Computed values

At the DFT-r2SCAN level, the 151Eu Mössbauer spectrum of monoclinic EuAu$_2$(SO$_4$)$_4$ [C2/m, No. 12] shows an isomeric shift of Eu referred to EuF$_3$ of -6.6 mm/s.

At the DFT-r2SCAN level, the 151Eu Mössbauer spectrum of Cs2EuV4O12 [P4/mmm] shows an isomeric shift of Eu referred to EuF$_3$ of -8.8 mm/s.

According to DFT-r2SCAN, the 151Eu Mössbauer spectrum of EuCuTeO6 [P-31c] has an isomeric shift of Eu referred to EuF$_3$ of 0.8 mm/s.